formula, symmetry, system, functional, remark, result
protoenstatite (MgSiO3), -, -, r²SCAN, -, u_rms(O) along a at 298 K 0.077 Å; root-mean-square displacement of oxygen atoms along b at 298 K 0.087 Å; √⟨u_c²⟩ of O at 298 K 0.077 Å
Na1 O3 Ta1, "R3c, no. 161", -, a fit to the RPA's screening (on r2SCAN's bands), -, inverse range of the dielectric screening 1.35 Å⁻¹
Mg6IrPt5, P2/m, -, r²SCAN, -, DOS at EF with SOC 0.23 per eV per atom; cohesive energy including spin-orbit coupling 4.30 eV/atom
Ag1 As1 Pt1 S2 (001) surface, "Cmc21, no. 36", "outermost layer As, subsurface AgPt, from the bulk band edges", HSE06, -, E_vac − E_CBM 4.56 eV
CdZnS2, Pmc21, -, r²SCAN, -, shear modulus 23.9 GPa; Young's modulus (Y) 64.2 GPa; Poisson ratio (ν) 0.34; volumetric mass density 4.50 g/cc; bulk modulus B 68.0 GPa; universal anisotropy factor AU 0.22
Cs3EuSb2O6, P-3m1, -, r²SCAN, -, Cs 5p orbital occupancy per atom 5.9; VBM-referenced center of mass of the occupied Cs 5p partial DOS -7.34 eV; Eu 5d orbital occupancy per atom 1.3; VBM-referenced center of mass of the occupied Eu 5d partial DOS -2.83 eV; Eu 4f orbital occupancy per atom 6.2; VBM-referenced center of mass of the occupied Eu 4f partial DOS -0.87 eV
Pd11 Zr9, "I4/m, no. 87", -, r²SCAN, -, free-carrier plasma frequency 2.33 eV; RMS Fermi velocity 2.32 ×10⁵ m/s; ρ·λ 22.3 ×10⁻¹⁶ Ω m²; lowest free-carrier plasma energy 2.28 eV; max. plasma freq. 2.36 eV; product of resistivity and electron mean free path along the most favourable axis 21.9 ×10⁻¹⁶ Ω m²
Sc (0001)/AlF3 (11−20) interface, -, -, r2SCAN+rVV10 with HSE06 band edges, the interface didn't stay intact, electron Schottky barrier 2.80 eV
Mn2 P2 Sr1, "I4/mmm, no. 139", -, r²SCAN, -, net spin moment 0.00 Bohr magnetons per atom
Au1 Bi1 O1 Te1, "P4/nmm, no. 129", -, r²SCAN, -, average QTAIM atomic volume of Bi 20.1 Å3; average QTAIM atomic volume of Au 21.2 Å3; average QTAIM atomic volume of O 12.9 Å3; average QTAIM atomic volume of Te 30.1 Å3
Ge3 Rh2 Ru1 Sc3, "Amm2, no. 38", Mössbauer signal from 99Ru nuclei, r²SCAN, -, chemical isomer shift of Ru relative to ruthenium metal -0.37 mm/s; signed quadrupole coupling constant (QCC) of Ru 0.54 mm/s; principal EFG component Vzz at the Ru site 6.92 ×10²¹ V/m²; ηQ(Ru) 0.26
La12Fe6Sb, Im-3, -, r²SCAN, -, principal EFG component Vzz at the La site -10.5 ×10²¹ V/m²; ηQ(La) 0.38; absolute value of eQV_zz/h at the lanthanum nucleus 52.4 MHz; highest NQR transition frequency for La 11.1 MHz; principal EFG component Vzz at the Fe site -2.06 ×10²¹ V/m²; ηQ(Fe) 0.51
Fe1 Sc1, "C2/m, no. 12", -, r²SCAN, -, formation energy per atom -0.09 eV/atom
Cu1 In1 S1 Te1, "I212121, no. 24", -, HSE06 + spin-orbit coupling, -, intrinsic Seebeck coefficient at 600 K -346 uV/K; intrinsic Seebeck coefficient at 900 K -243 uV/K
Mo1 S6 Ta2, "Cm, no. 8", -, r2SCAN+rVV10, -, exfoliation energy per unit area 23.5 meV/Å²; exfoliation energy without dispersion correction 4.8 meV/Å²
Bi1 Cu1 O2, "P21/m, no. 11", p-type transport, HSE06 + spin-orbit coupling, -, thermopower at 300 K for a doping level of 1e+18 cm⁻³ 652 uV/K; thermopower at 300 K for a doping level of 1e+19 cm⁻³ 455 uV/K; thermopower at 300 K for a doping level of 1e+20 cm⁻³ 264 uV/K; thermopower at 300 K for a doping level of 1e+21 cm⁻³ 116 uV/K
Al5 Ni3 Ti1, "Imm2, no. 44", -, r²SCAN, -, formation energy per atom -0.40 eV/atom
Rb2KTlI4, P2/m, "neutral Tl interstitial, 32-atom cell", HSE06, -, theoretical largest energy gap near the Fermi level 2.018 eV; theoretical E_gap (HOMO-LUMO) 0.911 eV; cell spin magnetic moment 1 Bohr magnetons; maximum site-projected spin moment 0.201 Bohr magnetons
Nb2 Pt1 S4 Se2, "C2/m, no. 12", -, r2SCAN+rVV10, -, average second-order on-site IFC of Pt atoms 232 N/m; average second-order on-site IFC of Nb atoms 276 N/m; average second-order on-site IFC of Se atoms 135 N/m; average second-order on-site IFC of S atoms 170 N/m
Ca2 S5 Sb2, "P21/c, no. 14", "substitutional La on the Ca site, site 4e at 0.33 0.23 0.17", HSE06, further charges may be stable, ε(+/0) − Ev 2.12 eV; Ec − ε(+/0) 0.02 eV
BaLa2Ir2H12Te, C2/m, (110) surface, r²SCAN, -, surface energy per unit area 0.38 J m⁻²
SrCoSb2S5, P212121, -, r2SCAN+rVV10, -, formation energy per atom -0.81 eV/atom
Cr2 Nb3, "P4/mmm, no. 123", -, PBEsol, -, average volume per atom 15.0 A^3/atom
In1 Pb1 Rh3 S2, "R-3m, no. 166", conduction electrons, r2SCAN + spin-orbit coupling, "The undoped crystal's own electrons and holes change the coefficient by 10 μV/K or more up to 10²¹ per cm³ at 300 K, up to 10²¹ at 600 K and up to 10²¹ at 900 K, and the second set's often at heavier doping and lower temperature too. Those values hang on the overlap, and on giving electrons and holes the same relaxation time. r2SCAN can close a real gap. HSE06 gives these bands no gap", thermopower at 300 K for a doping level of 1e+18 cm⁻³ -15 uV/K; thermopower at 300 K for a doping level of 1e+19 cm⁻³ -15 uV/K; thermopower at 300 K for a doping level of 1e+20 cm⁻³ -16 uV/K; thermopower at 300 K for a doping level of 1e+21 cm⁻³ -16 uV/K
Br11 Li1 Pa2, "Ibam, no. 72", -, r2SCAN+rVV10, -, principal EFG component Vzz at the Li site 0.143 ×10²¹ V/m²; ηQ(Li) 0.33; absolute value of eQV_zz/h at the lithium nucleus 0.138 MHz; highest NQR transition frequency for Li 0.070 MHz; principal EFG component Vzz at the Pa site 17.8 ×10²¹ V/m²; ηQ(Pa) 0.45
H1 Rh1 V1, "P4/mmm, no. 123", -, r²SCAN, -, net spin moment 0.00 Bohr magnetons per atom
As3 Lu3 Mg1 Te1, "I-43m, no. 217", -, r²SCAN, -, net spin moment 0.00 Bohr magnetons per atom
Ba1 F6 Sr2, "I4/mmm, no. 139", "substitutional S on the F site, site 4d at 0 0.5 0.25", r2SCAN with HSE06 band edges, further charges may be stable, number of singly occupied orbitals in the +3 charge state 0.00; number of singly occupied orbitals in the +2 charge state 1; number of singly occupied orbitals in the +1 charge state 0.00; number of singly occupied orbitals in the 0 charge state 1; number of singly occupied orbitals in the -1 charge state 0.00
C12H14CoF2N2O8, "C2/m, no. 12", -, r2SCAN+rVV10, -, "density of states effective mass for electrons 18 m0; CB effective density of states at 300 K 1.9e+21 per cm³; splitting between the lowest CB and the next like-spin CB 0.25 eV; spin splitting between the conduction band edges 0.27 eV; hole effective mass 12 m0; m*_DOS,h 6.4 m0"
monoclinic Li2ZrO3, C2/c, electrons, HSE06 + spin-orbit coupling, -, thermopower at 600 K for a doping level of 1e+18 cm⁻³ -586 uV/K; thermopower at 600 K for a doping level of 1e+19 cm⁻³ -389 uV/K; thermopower at 600 K for a doping level of 1e+20 cm⁻³ -208 uV/K; thermopower at 600 K for a doping level of 1e+21 cm⁻³ -95 uV/K
As3 Ir4 La2 Sb1, "P-4m2, no. 115", -, r²SCAN, "metallic, and in good metals electrons carry most of the heat", K/G 2.78; compressional wave velocity 4.41 km s⁻¹; shear sound velocity 2.17 km s⁻¹; mean sound velocity vm 2.44 km s⁻¹; ΘD 270 K; minimum lattice contribution to the thermal conductivity 0.67 W m⁻¹ K⁻¹
La1 Mg9 Pd2, "I41/amd, no. 141", -, r²SCAN, -, principal EFG component Vzz at the La site -3.04 ×10²¹ V/m²; ηQ(La) 0.00; absolute value of eQV_zz/h at the lanthanum nucleus 15.1 MHz; highest NQR transition frequency for La 3.24 MHz; principal EFG component Vzz at the Pd site -2.12 ×10²¹ V/m²; ηQ(Pd) 0.11